Computed values

When Zr2CuAs (P2_1/m, No. 11) is calculated with r²SCAN, the unit cell volume (8 atoms) is 144.2 Å³.

We ran PBEsol on SrAu2MgGe (Imm2, No. 44) and found that its unit cell volume is 216.6 Å³, its number of formula units Z is 2 and its volume per atom is 21.66 Å³.

When NpRu2Si2 (I4/mmm, No. 139) is calculated with r²SCAN, the unit-cell volume (10 atoms) is 167.7 Å³ and the volume per atom is 16.77 Å³.

When ScPt5Si (P4/mmm) is calculated with PBEsol, the conventional cell volume (7 atoms) is 107.8 Å³.

We ran PET-OMat-S (machine-learned potential) on Nb8C5N (Cmmm, No. 65) and found that its unit cell volume is 355.7 Å³, its number of atoms in the cell is 28 and its volume per atom is 12.71 Å³.

When TaPd8 (I4/mmm, No. 139) is calculated with PBEsol, the volume of the unit cell (Z = 2) is 264.7 Å³ and the volume per atom is 14.71 Å³.

When Cs2Sb (I4/m, No. 87) is calculated with r2SCAN+rVV10, the unit cell volume is 634.7 Å³ and the number of formula units Z is 4.

When magnesium metavanadate (I4/mmm, No. 139) is calculated with r2SCAN+U, the unit cell volume is 992.2 Å³, the number of atoms in the cell is 36 and the volume per atom is 27.56 Å³.

We ran MACE-MPA-0 (machine-learned potential) on BaSnZrTiO6 (P4mm) and found that its unit-cell volume is 147.0 Å³ and its number of formula units Z is 1.

When Sr2TiVN4 (P4/nmm, No. 129) is calculated with r²SCAN, the unit cell volume is 226.7 Å³, the number of atoms in the cell is 16 and the volume per atom is 14.17 Å³.

We ran PET-MAD-S 1.6 (machine-learned potential) on CaSnSe2 (C2/m, No. 12) and found that its cell volume V (8 atoms) is 214.7 Å³ and its volume per atom is 26.84 Å³.

When NbAlF3 (Pm-3m) is calculated with HSE06, the conventional cell volume (5 atoms) is 76.81 Å³.

We ran PBEsol on Ruddlesden–Popper Sr4V3O10 (remark: not the ground state; doubtful) and found that its unit cell volume (34 atoms) is 402.5 Å³.

We ran r²SCAN on Sr3Pd2Cu (P-3m1, No. 164) and found that its volume of the unit cell (6 atoms) is 154.4 Å³.

When La3Si2 (P4/mbm, No. 127) is calculated with r2SCAN0, the unit cell volume (10 atoms) is 285.1 Å³.

When BaSrAl4 (F-43m) is calculated with r2SCAN+D3(BJ), the unit cell volume is 581.7 Å³ and the number of formula units Z is 4.

We ran r2SCAN+rVV10 on Mg3Ir2Ag (P4/mmm, No. 123) and found that its unit cell volume is 93.06 Å³ and its number of atoms in the cell is 6.

We ran PBE on cubic zirconium oxide (Fm-3m, No. 225) and found that its cell volume V is 133.7 Å³ and its number of atoms in the cell is 12.

When Zn3HgSe4 (Cm, No. 8) is calculated with PET-OMat-S (machine-learned potential), the volume of the unit cell is 405.1 Å³ and the number of formula units Z is 2.

When Sn4AsI5 (C2/m, No. 12) is calculated with r²SCAN, the cell volume V (20 atoms) is 760.8 Å³ and the volume per atom is 38.04 Å³.

We ran MACE-MPA-0 (machine-learned potential) on Mn5InAl4 (P4/mmm) and found that its cell volume V is 141.1 Å³ and its number of formula units Z is 1.

We ran r2SCAN+rVV10 on MgZn4S5 (P3m1) and found that its volume of the unit cell is 399.4 Å³, its number of formula units Z is 2 and its volume per atom is 19.97 Å³.

We ran r²SCAN on La2Ag5Ga3 (Ibam, No. 72) and found that its cell volume V (Z = 4) is 860.8 Å³.

We ran r²SCAN on YAu5 (P-62m, No. 189) and found that its volume of the unit cell is 114.4 Å³, its number of formula units Z is 1 and its volume per atom is 19.07 Å³.

We ran r²SCAN on K2SrSn4 (I4/mcm, No. 140) and found that its unit cell volume is 1064 Å³, its number of formula units Z is 4 and its volume per atom is 38.01 Å³.

We ran HSE06 on MgScCu3Ag (R3m) and found that its unit cell volume (hexagonal axes, Z = 3) is 288.2 Å³.

We ran LDA on Co2NiIn (P4/mmm, No. 123) and found that its unit cell volume is 48.59 Å³ and its number of formula units Z is 1.

When half-Heusler ZrNiBi is calculated with r²SCAN, the unit cell volume is 243.0 Å³ and the number of formula units Z is 4.

When t-sodium tetrathiophosphate is calculated with PET-OMat-S+D3(BJ) (machine-learned potential), the unit cell volume (Z = 2) is 323.3 Å³.

When K2AuMnCl6 (P-3m1, No. 164) is calculated with MACE-MPA-0 (machine-learned potential), the unit cell volume (10 atoms) is 279.3 Å³.

We ran RPBE on SnO2 (P42/nmc) and found that its unit cell volume is 74.53 Å³, its number of atoms in the cell is 6 and its volume per atom is 12.42 Å³.

We ran r²SCAN on Sc2MnCo4Al (R-3m, No. 166) and found that its cell volume V (hexagonal axes, 24 atoms) is 322.1 Å³ and its volume per atom is 13.42 Å³.